DFT results

Within CCSD(T) embedded in RPA+, neutral V_O (on the site with bonds of Zn 1.98, In 2.15, In 2.17, In 2.17 Å) in Ga1 In1 O4 Zn1 (ordered crystalline, neutral charge state) (remark: this method missed its lab check) is found to have a formation energy (against half a free O2 molecule) of 4.84 eV.
MgZrAgIn (Pmmm) was studied in DFT-r2SCAN, where its permittivity at 633 nm (ε1) equals 2.3 and its permittivity at 633 nm (ε2) equals 11.
Within DFT-HSE06, Na6ZnF8 (Fm-3m) is found to have a calculated band gap of 7.4 eV.
Within MACE-MPA-0 (machine-learned potential), hexagonal CrSi2 (+4.5% uniaxial strain parallel to [11-20]) is found to have an energy relative to the unstrained cell of 21.95 meV/atom and a uniaxial stress, positive in tension of 12.77 GPa.
Ba1 F9 Ni2 Rb3 (P-3m1) was studied in r²SCAN+U, where its electrons per atom (filled shells, F 2p) equals 5.8 and its band centre from the valence band top (filled shells, F 2p) equals -2.12 eV.
As measured, Fe2 O9 Se3 (phase not stated) has a formation enthalpy of -1706.2 kJ/mol, or -1.2631 eV/atom (298 K). Within rev-vdW-DF2, Fe2 O9 Se3 (P63/m) is found to have a formation energy of -1.0 eV/atom.
Ir3 La5 Mg1 O16 (P-1) was studied in DFT-r2SCAN, where its electron mass (along [1−10]) equals 11 m_e and its electron mass (at 20° from c) equals 35 m_e.
Interstitial Hg in β-HgS (F-43m) was studied in DFT-HSE06 (remark: further charges may be stable; From another starting structure this defect rearranged the whole cell, so a lower form exists, its energies are upper limits, and its levels may be wrong), where its transition level above valence band (+2/+1) equals 0.38 eV, its transition level below conduction band (+2/+1) equals 0.01 eV, its transition level above valence band (+1/0) equals 0.39 eV and its transition level below conduction band (+1/0) equals 0.00 eV.
Within r²SCAN with spin–orbit coupling, hole carriers in Hg1 I1 N1 O3 (Pnma) (remark: The holes are so heavy that they may hop rather than move in bands, which the calculation assumes) is found to have a Seebeck coefficient at 300 K (doping 1e+18 per cm³) of 723 μV/K, a Seebeck coefficient at 300 K (doping 1e+19 per cm³) of 525 μV/K, a Seebeck coefficient at 300 K (doping 1e+20 per cm³) of 330 μV/K and a Seebeck coefficient at 300 K (doping 1e+21 per cm³) of 154 μV/K.
Within HSE06 with spin–orbit coupling, SrSn3Te4 (P4/mmm) is found to have a undoped conductivity over relaxation time (300 K) of 0.0024 ×10¹⁸ per Ω m s, a undoped conductivity over relaxation time (600 K) of 0.15 ×10¹⁸ per Ω m s and a undoped conductivity over relaxation time (900 K) of 0.89 ×10¹⁸ per Ω m s.
ordered W0.5Mo1.5N3 (C2/m) was studied in DFT-r2SCAN, where its magnetic moment equals 0.0 μB/atom.
Within DFT-r2SCAN, Mg1 O3 Te1 (Pnma) is found to have a hole mass (along c) of 1.8 m_e, a hole mass (along a) of 3.8 m_e and a hole mass (along b) of 7.6 m_e.
ZnMnAsO6 (P-31c) (at 600 K) was studied in r²SCAN+U (remark: metallic, and in good metals electrons carry most of the heat; the lattice part leaves out scattering by electrons, so may be too high), where its lattice thermal conductivity equals 2.8 W/(m K), its isotopically pure lattice thermal conductivity equals 2.8 W/(m K), its lattice thermal conductivity in 100 nm grains equals 2.4 W/(m K), its lattice thermal diffusivity equals 0.73 mm²/s, its isochoric heat capacity equals 3.84 MJ/(m³ K) and its heat capacity weighted anharmonic linewidth percent of frequency equals 5.0.
Li_Ca in Ca2 O4 Zr1 (Pbam) (in the growth regime where the defect forms most readily) was studied in r²SCAN with HSE06 band edges (remark: further charges may be stable), where its formation energy with Fermi level at valence band top (charge +1) equals 2.10 eV, its formation energy with Fermi level at valence band top (charge 0) equals 2.00 eV and its formation energy with Fermi level at valence band top (charge -1) equals 2.92 eV.
Within DFT-r2SCAN, As2 La1 P1 (Pm) is found to have an absorption of a small sphere in water (400 to 700 nm) of 8.4 μm²/μm³ and an absorption of a small sphere in water (700 to 1350 nm) of 3.4 μm²/μm³.
Sn in place of Ga at the interface of Pd(001) on GaAs(001) (1.56×10¹⁴ per cm²) was studied in DFT-HSE06 (remark: a lone dopant may differ; an idealized interface; the same calculation in r2SCAN failed its lab check on Si and Ge), where its electron barrier equals 0.80 eV and its hole barrier equals 0.55 eV.
The (H_i + Cl_S) complex in zinc-blende ZnS (F-43m) was studied in DFT-r2SCAN (remark: Cl_S–H_i(+2) is lower with its parts further apart), where its metastable transition level above valence band (+2/+1) equals 1.64 eV.
Mo1 Nb2 Ni1 Ti2 (P4mm) was studied in DFT-HSE06, where its density of states within about 0.2 eV of the Fermi level equals 0.794 states/eV per atom.
Within DFT-r2SCAN, Cd1 K2 Sn1 (Cmcm) is found to have a mean Bader basin volume (K) of 26.4 Å³, a mean Bader basin volume (Cd) of 40.5 Å³ and a mean Bader basin volume (Sn) of 58.1 Å³.
In1 Pd1 Ti1 Zr1 (P4mm) was studied in DFT-PBEsol, where its elastic constant C33 equals 169.8 GPa, its elastic constant C44 equals 78.50 GPa, its Drude plasma energy (mean over directions) equals 4.043 eV, its Drude plasma energy (in the basal plane) equals 4.117 eV, its Drude plasma energy (along c) equals 3.890 eV and its resistivity times mean free path, ρλ (mean over directions) equals 11.44 10⁻¹⁶ Ω m².
Hg1 Pb4 S3 Se2 (I4mm) was studied in r²SCAN-L, where its density of states within about 0.2 eV of the Fermi level equals 0.063 states/eV per atom.
Within r²SCAN+rVV10, ordered In0.75Al0.25Sb (I-42m) is found to have a hole mass (in the ab plane) of 0.35 m_e and a hole mass (along c) of 0.34 m_e.
As2 B1 K3 (C2/c) was studied in r²SCAN+rVV10, where its electron mass (along [10−1]) equals 0.38 m_e, its electron mass (along [101]) equals 0.88 m_e and its electron mass (along b) equals 2.0 m_e.
C11b Cr2Al (I4/mmm) (-1% uniaxial strain parallel to [100]) was studied in PET-OMat-S (machine-learned potential), where its lowest optical phonon at the zone centre (negative if imaginary) equals 196.0 cm⁻¹.
K3 P2 Sc1 (Ibam) was studied in r²SCAN+rVV10, where its electron effective mass equals 0.66 m_e.
Cl8 Co2 Cs1 Pd1 (R-3) was studied in r²SCAN+U+rVV10 shifted to the HSE06 gap, where its refractive index at 589 nm (across c) equals 2.22 and its refractive index at 589 nm (along c) equals 2.14.
amorphous Hf79Al15La6 oxide was studied in r²SCAN+rVV10 (remark: a learned potential made the glass; this method failed its lab check; its conductivities tend to be low), where its Allen-Feldman thermal conductivity at 300 K equals 0.821 W/(m K) and its thermal diffusivity at 300 K equals 0.328 mm²/s.
F2 Mg5 O10 V6 (P4/mmm) was studied in r²SCAN+U, where its formation energy equals -2.6 eV/atom.
Within r²SCAN+rVV10, Li(NH3)Cl (Cmc21) is found to have an exfoliation energy of 23.5 meV/Å², an exfoliation energy of 41 meV/atom, a layer ionisation energy of 5.87 eV, a layer electron affinity of 0.70 eV and a layer thickness between outermost nuclei of 6.01 Å.
Within r²SCAN+rVV10, Ac2 K2 S6 U1 (C2/m) is found to have a sizes of spin moments (with spin-orbit coupling, U) of 1.78 μB and a net spin moment (with spin-orbit coupling) of 1.89 μB per formula unit.
GaAl4As5 (Imm2) was studied in GFN1-xTB (tight binding), where its volume equals 22 Å³/atom.
Fe1 La2 (C2/m) was studied in DFT-r2SCAN, where its site moments (Fe) equals 2.53 μB.